First-principles data

In5N2P2Sb [I-4m2] | PBEsol | formation energy 0.1 eV per atom